When the Ti<sub>Al</sub> defect in YAlF<sub>6</sub> in Fm-3m is calculated with DFT-HSE06, the trap level E<sub>t</sub> − E<sub>v</sub> (+/0) is 5.12 eV, the donor ionization energy (+/0) is 4.44 eV, the acceptor ionization energy (0/−) is 8.40 eV and the trap depth E<sub>c</sub> − E<sub>t</sub> (0/−) is 1.16 eV.

We ran DFT-HSE06 on the Li<sub>Sr</sub> defect in scheelite-type strontium chromate and found that its trap level E<sub>t</sub> − E<sub>v</sub> (+/−) is 1.19 eV and its trap depth E<sub>c</sub> − E<sub>t</sub> (+/−) is 2.66 eV.

When the V<sub>Sr</sub> defect in γ-Sr<sub>2</sub>GeSe<sub>4</sub> (Wyckoff 4b, (x, y, z) = (0.25, 0.19, 0.45)) is calculated with r2SCAN+rVV10 with HSE06 band edges (remark: further charges may be stable), the trap level E<sub>t</sub> − E<sub>v</sub> (2+/0) is 0.54 eV, the trap depth E<sub>c</sub> − E<sub>t</sub> (2+/0) is 2.16 eV, the trap level E<sub>t</sub> − E<sub>v</sub> (−/2−) is 0.99 eV and the trap depth E<sub>c</sub> − E<sub>t</sub> (−/2−) is 1.71 eV.

When Bi vacancy in Sr4Bi2O9 in P21/c (site 2b at 0.5 0 0) is calculated with r2SCAN with HSE06 band edges (remark: further charges may be stable), the trap level E<sub>t</sub> − E<sub>v</sub> (−/3−) is 1.78 eV, the trap depth E<sub>c</sub> − E<sub>t</sub> (−/3−) is 0.58 eV, the trap level E<sub>t</sub> − E<sub>v</sub> (3−/5−) is 2.11 eV and the trap depth E<sub>c</sub> − E<sub>t</sub> (3−/5−) is 0.25 eV.

When the Fe<sub>Mg</sub> defect in MgCd<sub>7</sub>Te<sub>8</sub> in F-43m is calculated with r2SCAN+rVV10 with HSE06 band edges, the trap level E<sub>t</sub> − E<sub>v</sub> (+/0) is 0.48 eV, the donor ionization energy (+/0) is 1.28 eV, the acceptor ionization energy (0/−) is 1.69 eV and the trap depth E<sub>c</sub> − E<sub>t</sub> (0/−) is 0.07 eV.

When the F<sub>Te</sub> defect in Zn<sub>4</sub>TeSe<sub>3</sub> in R3m is calculated with DFT-HSE06, the trap level E<sub>t</sub> − E<sub>v</sub> (+/−) is 1.14 eV and the trap depth E<sub>c</sub> − E<sub>t</sub> (+/−) is 0.38 eV.

When the O<sub>i</sub> defect in breyite (calcium metasilicate) is calculated with r2SCAN with HSE06 band edges, the trap level E<sub>t</sub> − E<sub>v</sub> (−/2−) is 3.08 eV and the trap depth E<sub>c</sub> − E<sub>t</sub> (−/2−) is 3.51 eV.

We ran DD-RSH-CAM on the Al<sub>Sn</sub> defect in 4H-tin disulfide (remark: further charges may be stable) and found that its trap level E<sub>t</sub> − E<sub>v</sub> (+/−) is 0.89 eV and its trap depth E<sub>c</sub> − E<sub>t</sub> (+/−) is 1.64 eV.

When a V<sub>O</sub>-N<sub>O</sub> pair in IGZO (InGaZnO<sub>4</sub>) in P2/m (ordered alloy structure) is calculated with PBE0, the trap level E<sub>t</sub> − E<sub>v</sub> (2+/+) is 1.41 eV and the trap level E<sub>t</sub> − E<sub>v</sub> (+/−) is 3.25 eV.

When N on O's site next to Y on Zr's site in monoclinic ZrO2 in P21/c is calculated with PBE0, the trap level E<sub>t</sub> − E<sub>v</sub> (4+/3+) is 1.31 eV, the trap level E<sub>t</sub> − E<sub>v</sub> (3+/+) is 2.08 eV and the trap level E<sub>t</sub> − E<sub>v</sub> (+/2−) is 2.50 eV.

When a S<sub>C</sub>-O<sub>C</sub> pair in carbon (C) in Fd-3m is calculated with DFT-r2SCAN (remark: O_C–S_C(0) has rearranged away from the named sites; O_C–S_C(-1) has rearranged away from the named sites), the acceptor ionization energy (0/−) is 3.40 eV.

When the Pd<sub>i</sub> defect in Nb<sub>2</sub>Pd<sub>3</sub>Se<sub>8</sub> in Pbam is calculated with DFT-HSE06 (remark: further charges may be stable), the trap level E<sub>t</sub> − E<sub>v</sub> (+/0) is 0.51 eV and the donor ionization energy (+/0) is 0.49 eV.

When the Pb<sub>Bi</sub> defect in Bi<sub>4</sub>V<sub>2</sub>O<sub>11</sub> in P-1 (Wyckoff position 2i (0.26, 0.09, 0.35)) is calculated with DFT-HSE06, the trap level E<sub>t</sub> − E<sub>v</sub> (+/−) is 1.14 eV and the trap depth E<sub>c</sub> − E<sub>t</sub> (+/−) is 2.16 eV.

When a V<sub>N</sub>-Li<sub>Al</sub> pair in wurtzite aluminum nitride is calculated with PBE0, the trap level E<sub>t</sub> − E<sub>v</sub> (2+/+) is 0.69 eV, the trap level E<sub>t</sub> − E<sub>v</sub> (+/0) is 2.32 eV, the acceptor ionization energy (0/−) is 2.44 eV and the trap level E<sub>t</sub> − E<sub>v</sub> (−/2−) is 5.84 eV.

We ran r2SCAN+rVV10 with HSE06 band edges on the H<sub>i</sub> defect in AgCdInSe<sub>3</sub> in Cm and found that its trap level E<sub>t</sub> − E<sub>v</sub> (+/0) is 0.73 eV and its donor ionization energy (+/0) is 0.01 eV.

When the V<sub>O</sub> defect in LuAG garnet is calculated with r2SCAN with HSE06 band edges (remark: further charges may be stable), the trap level E<sub>t</sub> − E<sub>v</sub> (2+/+) is 3.43 eV, the trap depth E<sub>c</sub> − E<sub>t</sub> (2+/+) is 3.20 eV, the trap level E<sub>t</sub> − E<sub>v</sub> (+/0) is 3.93 eV and the donor ionization energy (+/0) is 2.71 eV.

We ran DFT-HSE06 on a Sr<sub>Hf</sub>-In<sub>Hf</sub> pair in monoclinic hafnium oxide (remark: the host may rearrange around In_Hf–Sr_Hf(0); the host may rearrange around In_Hf–Sr_Hf(-1)) and found that its acceptor ionization energy (0/−) is 0.73 eV and its trap depth E<sub>c</sub> − E<sub>t</sub> (0/−) is 4.96 eV.

When Zr on Y's site in Y3CuSiS7 in P63 is calculated with DD-RSH-CAM (remark: further charges may be stable), the trap level E<sub>t</sub> − E<sub>v</sub> (+/0) is 2.20 eV and the donor ionization energy (+/0) is 0.92 eV.

When F on S's site in cinnabar (HgS) in P3221 is calculated with DFT-HSE06, the trap level E<sub>t</sub> − E<sub>v</sub> (+/−) is 1.51 eV and the trap depth E<sub>c</sub> − E<sub>t</sub> (+/−) is 0.75 eV.

When the H<sub>i</sub> defect in LiTlS in P4/nmm is calculated with DD-RSH-CAM (remark: further charges may be stable), the trap level E<sub>t</sub> − E<sub>v</sub> (+/−) is 1.69 eV and the trap depth E<sub>c</sub> − E<sub>t</sub> (+/−) is 0.04 eV.

When Be on Ge's site in BeGeN2 in Pna21 is calculated with DD-RSH-CAM (remark: further charges may be stable), the trap level E<sub>t</sub> − E<sub>v</sub> (−/2−) is 1.95 eV and the trap depth E<sub>c</sub> − E<sub>t</sub> (−/2−) is 3.72 eV.

We ran DD-RSH-CAM on La on Pb's site in cerussite (PbCO3) in Pnma and found that its trap level E<sub>t</sub> − E<sub>v</sub> (+/−) is 4.91 eV and its trap depth E<sub>c</sub> − E<sub>t</sub> (+/−) is 1.01 eV.

We ran r2SCAN+rVV10 with HSE06 band edges on interstitial Sc in ScPSe3S in P-1 and found that its trap level E<sub>t</sub> − E<sub>v</sub> (3+/2+) is 0.67 eV, its trap depth E<sub>c</sub> − E<sub>t</sub> (3+/2+) is 1.33 eV, its trap level E<sub>t</sub> − E<sub>v</sub> (2+/+) is 0.78 eV and its trap depth E<sub>c</sub> − E<sub>t</sub> (2+/+) is 1.22 eV.

When the F<sub>O</sub> defect in KNa<sub>2</sub>O(OH) in I4mm (Wyck. 2a, frac. coords. 0 0 0.36) is calculated with DFT-HSE06 (remark: further charges may be stable), the trap level E<sub>t</sub> − E<sub>v</sub> (+/−) is 3.77 eV and the trap depth E<sub>c</sub> − E<sub>t</sub> (+/−) is 0.07 eV.